First-principles data

At the r2SCAN meta-GGA level, Ba$_{5}$O$_{13}$P$_{3}$ (P6$_{3}$/m, hexagonal) shows a heat capacity at 50 K and constant volume of 118 J/(mol K), a heat capacity at 100 K and constant volume of 220 J/(mol K), a heat capacity at 200 K and constant volume of 323 J/(mol K), a heat capacity at 298 K and constant volume of 384 J/(mol K), a heat capacity at 600 K and constant volume of 470 J/(mol K) and a heat capacity at 1000 K and constant volume of 502 J/(mol K).

According to r2SCAN meta-GGA, In$_{2}$Y$_{6}$CO (Fm$\bar{3}$m, cubic) has a ΔE$_{hull}$ of 0.0 meV/atom, a cohesive energy of the solid of 5.18 eV per atom, a Fermi-level density of states of 0.41 per eV per atom, an unrenormalized Sommerfeld coefficient γ$_{0}$ of 9.6 mJ/(mol K²) and a density ρ of 5.79 g/cm³.

At the r2SCAN meta-GGA level, Ca5Au4 (P21/c) shows a ΔE$_{hull}$ of 0.0 meV/atom, a cohesive energy of the solid of 3.47 eV per atom, a Fermi-level density of states of 0.50 per eV per atom, an unrenormalized Sommerfeld coefficient γ$_{0}$ of 10.62 mJ/(mol K²), a density ρ of 6.96 g/cm³ and a spin-orbit-corrected formation energy per atom of -0.806 eV per atom.

At the r²SCAN+rVV10 level, La4Bi3 (I-43d) shows a ΔE$_{hull}$ of 16 meV/atom, a cohesive energy of the solid of 4.64 eV per atom, a Fermi-level density of states of 0.68 per eV per atom, an unrenormalized Sommerfeld coefficient γ$_{0}$ of 11.27 mJ/(mol K²), a density ρ of 8.19 g/cm³ and a spin-orbit-corrected formation energy per atom of -1.109 eV per atom.

At the r2SCAN meta-GGA level, the Ir-Ga-Al compound IrGaAl$_{2}$ (Cmcm, orthorhombic) shows a ΔE$_{hull}$ of 117 meV/atom, a cohesive energy of the solid of 4.83 eV per atom, a Fermi-level density of states of 0.30 per eV per atom, an unrenormalized Sommerfeld coefficient γ$_{0}$ of 2.84 mJ/(mol K²), a density ρ of 8.15 g/cm³ and a spin-orbit-corrected formation energy per atom of -0.534 eV per atom.

According to PET-OMAD-S (machine-learned potential), the Ca-Au-Pd compound Ca$_{2}$AuPd (P4/mmm, tetragonal) has a frequency of the lowest Γ-point optical mode (negative values denote imaginary frequencies) of 24.10 cm⁻¹, an orientation-averaged linear thermal expansion coefficient α$_{L}$(300 K) of 19.86 ×10⁻⁶ K⁻¹, a mean Gruneisen parameter ⟨γ⟩ (300 K) of 1.869, a C$_{p}$ at 300 K of 99.84 J/(mol K) and a standard entropy at 298.15 K of 179.72 J/(mol K).

According to r2SCAN meta-GGA, the Ca-Mg-Al compound Ca$_{3}$Mg$_{7}$Al$_{2}$ (R$\bar{3}$m, rhombohedral) has a ΔE$_{hull}$ of 64 meV/atom, a cohesive energy of the solid of 2.21 eV per atom, a Fermi-level density of states of 0.50 per eV per atom, an unrenormalized Sommerfeld coefficient γ$_{0}$ of 14.2 mJ/(mol K²) and a density ρ of 1.85 g/cm³.

According to r²SCAN+rVV10, PuBr3-type americium tribromide (AmBr3) has a ΔE$_{hull}$ of 0.0 meV/atom, a cohesive energy of the solid of 3.61 eV per atom, a Fermi-level density of states of 0.11 per eV per atom, an unrenormalized Sommerfeld coefficient γ$_{0}$ of 1.00 mJ/(mol K²), a density ρ of 6.80 g/cm³ and a spin-orbit-corrected formation energy per atom of -1.861 eV per atom. Experimentally, it has a density of 6.85 g/cm³ (orthorhombic, 298 K).

At the PBEsol+DMFT at 600 K with a fixed double counting level, Cr4CH3 (R-3m) (double counting: fixed, bands: pbesol, kelvin: 600) shows a minimum of the magnetic-ion character at the VBM and at the CBM (DMFT, 0 if gapless or if the gap is set by a wide band) of 0.00 % and an electronic heat capacity coefficient by DMFT of 28.8 mJ/(mol K²).

According to r2SCAN meta-GGA, the Ba-Cu-Zn compound Ba$_{4}$Cu$_{3}$Zn (Pmm2, orthorhombic) has a ΔE$_{hull}$ of 50 meV/atom, a cohesive energy of the solid of 2.69 eV per atom, a Fermi-level density of states of 0.70 per eV per atom, an unrenormalized Sommerfeld coefficient γ$_{0}$ of 13.12 mJ/(mol K²) and a density ρ of 4.69 g/cm³.

At the r2SCAN meta-GGA level, La6Ag5 (Immm) shows a ΔE$_{hull}$ of 66 meV/atom, a cohesive energy of the solid of 3.63 eV per atom, a Fermi-level density of states of 1.11 per eV per atom, an unrenormalized Sommerfeld coefficient γ$_{0}$ of 28.7 mJ/(mol K²) and a density ρ of 7.05 g/cm³.

According to PBEsol+DMFT, the titanium indium nitride Ti$_{2}$InN (R$\bar{3}$m, rhombohedral) has a γ$_{el}$ of 7.880 mJ/(mol K²).

At the PBEsol+DMFT level, PtRhCo8 (P4/m) (+2% biaxial strain in the (001) plane) shows a γ$_{el}$ of 167.3 mJ/(mol K²).

At the r2SCAN meta-GGA level, the Ba-Au-Zn-In compound BaAu$_{2}$ZnIn (I$\bar{4}$m2, tetragonal) shows a ΔE$_{hull}$ of 32 meV/atom, a cohesive energy of the solid of 3.13 eV per atom, a Fermi-level density of states of 0.51 per eV per atom, an unrenormalized Sommerfeld coefficient γ$_{0}$ of 6.00 mJ/(mol K²), a density ρ of 9.57 g/cm³ and a spin-orbit-corrected formation energy per atom of -0.590 eV per atom.

According to r2SCAN meta-GGA, the neptunium arsenide Np$_{3}$As$_{4}$ (I$\bar{4}$3d, cubic) has a ΔE$_{hull}$ of 33 meV/atom, a cohesive energy of the solid of 4.68 eV per atom, a Fermi-level density of states of 0.70 per eV per atom, an unrenormalized Sommerfeld coefficient γ$_{0}$ of 11.55 mJ/(mol K²), a density ρ of 10.29 g/cm³ and a spin-orbit-corrected formation energy per atom of -1.141 eV per atom.

At the r²SCAN+rVV10 level, NbOCl3 (P-421m) shows a S$_{vib}$(50 K) of 20.5 J/(mol K), a S$_{vib}$(100 K) of 55.0 J/(mol K), a S$_{vib}$(200 K) of 111.5 J/(mol K), a S$_{vib}$(298 K) of 152.5 J/(mol K), a S$_{vib}$(600 K) of 233.0 J/(mol K) and a S$_{vib}$(1000 K) of 295.0 J/(mol K). Experimentally, NbOCl3 (P42/mnm) has a standard entropy of 38 cal/(mol K) (298 K).

According to r2SCAN meta-GGA, the Hf-Ni-Au compound HfNiAu (Cmcm, orthorhombic) has a ΔE$_{hull}$ of 70 meV/atom, a cohesive energy of the solid of 5.31 eV per atom, a Fermi-level density of states of 0.32 per eV per atom, an unrenormalized Sommerfeld coefficient γ$_{0}$ of 2.28 mJ/(mol K²), a density ρ of 14.76 g/cm³ and a spin-orbit-corrected formation energy per atom of -0.526 eV per atom.

At the r2SCAN meta-GGA level, the titanium vanadium nitride Ti$_{3}$V$_{3}$N (Fd$\bar{3}$m, cubic) shows a ΔE$_{hull}$ of 83 meV/atom, a cohesive energy of the solid of 5.24 eV per atom, a Fermi-level density of states of 1.10 per eV per atom, an unrenormalized Sommerfeld coefficient γ$_{0}$ of 18.13 mJ/(mol K²) and a density ρ of 5.52 g/cm³.

At the r²SCAN+rVV10 level, the Ba-Sr-Pt-Al compound BaSrPtAl (R3m, rhombohedral) shows a ΔE$_{hull}$ of 56 meV/atom, a cohesive energy of the solid of 4.15 eV per atom, a Fermi-level density of states of 0.71 per eV per atom, an unrenormalized Sommerfeld coefficient γ$_{0}$ of 6.72 mJ/(mol K²), a density ρ of 5.31 g/cm³ and a spin-orbit-corrected formation energy per atom of -0.635 eV per atom.

At the PBEsol+DMFT level, the vanadium selenide V$_{5}$Se$_{4}$ (I4/m, tetragonal) shows a γ$_{el}$ of 24.795 mJ/(mol K²).

At the r2SCAN meta-GGA level, the Cu-Ag-Au compound CuAg$_{2}$Au$_{6}$ (C2/m, monoclinic) shows a ΔE$_{hull}$ of 18 meV/atom, a cohesive energy of the solid of 3.40 eV per atom, a Fermi-level density of states of 0.26 per eV per atom, an unrenormalized Sommerfeld coefficient γ$_{0}$ of 5.49 mJ/(mol K²), a density ρ of 15.99 g/cm³ and a spin-orbit-corrected formation energy per atom of -0.045 eV per atom.

At the r²SCAN, harmonic level, the yttrium indium oxide Y$_{4}$In$_{2}$O (I4/mmm, tetragonal) shows an edge wavenumber ratio ν$_{high}$/ν$_{low}$ for the first gap in the r2SCAN lattice vibration spectrum (1 in the absence of a gap) of 1.49, a vibrational zero-point energy at the r²SCAN level of 27.5 meV/atom and a r2SCAN vibrational entropy at 298 K of 270.2 J/(mol K).

At the r²SCAN+rVV10 level, glassy BaTiO (atomic ratio Ba:Ti:O = 20:20:60) (remark: a learned potential made the glass) shows a vibrational entropy (300 K) of 2.92 k_B per atom and a zero-point energy of 61.2 meV/atom.

According to r2SCAN meta-GGA, the barium gold oxide Ba$_{12}$Au$_{5}$O$_{2}$ (C2/m, monoclinic) has a ΔE$_{hull}$ of 73 meV/atom, a cohesive energy of the solid of 3.44 eV per atom, a Fermi-level density of states of 0.73 per eV per atom, an unrenormalized Sommerfeld coefficient γ$_{0}$ of 32.9 mJ/(mol K²), a density ρ of 5.72 g/cm³ and a spin-orbit-corrected formation energy per atom of -0.949 eV per atom.

At the a learned potential, harmonic, at constant volume, without any electrons' part, on a structure that the potential relaxed and DFT didn't level, HfGeMoN$_{4}$ (C222$_{1}$, orthorhombic) shows a MLIP harmonic C$_{V}$(298 K) of 124.6 J/(mol K).

According to PBEsol+DMFT, the manganese gallium silicide MnGaSi (I4/mmm, tetragonal) (-1% biaxial strain in the (001) plane) has a γ$_{el}$ of 6.114 mJ/(mol K²).

According to r2SCAN meta-GGA, the Mo-Ni-Rh compound MoNi$_{2}$Rh (Pmmn, orthorhombic) has a ΔE$_{hull}$ of 30 meV/atom, a cohesive energy of the solid of 5.20 eV per atom, a Fermi-level density of states of 0.91 per eV per atom, an unrenormalized Sommerfeld coefficient γ$_{0}$ of 8.52 mJ/(mol K²) and a density ρ of 10.56 g/cm³.

According to r2SCAN meta-GGA, LaAg2Ga (Amm2) has a ΔE$_{hull}$ of 68 meV/atom, a cohesive energy of the solid of 3.51 eV per atom, a Fermi-level density of states of 0.51 per eV per atom, an unrenormalized Sommerfeld coefficient γ$_{0}$ of 4.80 mJ/(mol K²) and a density ρ of 8.03 g/cm³.

At the r2SCAN meta-GGA level, the lanthanum palladium germanide LaPdGe$_{3}$ (P2/m, monoclinic) shows a ΔE$_{hull}$ of 32 meV/atom, a cohesive energy of the solid of 4.61 eV per atom, a Fermi-level density of states of 0.32 per eV per atom, an unrenormalized Sommerfeld coefficient γ$_{0}$ of 3.75 mJ/(mol K²) and a density ρ of 7.34 g/cm³.

According to r2SCAN meta-GGA, K3Na2F6 (C2/m) has a ΔE$_{hull}$ of 91 meV/atom, a cohesive energy of the solid of 3.51 eV per atom, a Fermi-level density of states of 0.58 per eV per atom, an unrenormalized Sommerfeld coefficient γ$_{0}$ of 15.1 mJ/(mol K²) and a density ρ of 2.43 g/cm³.

At the r²SCAN+U level, iron aluminate (FeAl2O4) (I4$_{1}$/amd, tetragonal) shows a S$_{vib}$(50 K) of 2.8 J/(mol K), a S$_{vib}$(100 K) of 15.4 J/(mol K), a S$_{vib}$(200 K) of 53.9 J/(mol K), a S$_{vib}$(298 K) of 95.2 J/(mol K), a S$_{vib}$(600 K) of 193.9 J/(mol K) and a S$_{vib}$(1000 K) of 277.9 J/(mol K). As measured, FeAl2O4 (hercynite, Fd-3m) has a standard entropy of 115.36 J/(mol K) (298 K).

According to r2SCAN meta-GGA, the Y-Zr-Rh compound Y$_{2}$ZrRh$_{2}$ (Immm, orthorhombic) has a ΔE$_{hull}$ of 37 meV/atom, a cohesive energy of the solid of 5.68 eV per atom, a Fermi-level density of states of 0.87 per eV per atom, an unrenormalized Sommerfeld coefficient γ$_{0}$ of 10.25 mJ/(mol K²) and a density ρ of 7.12 g/cm³.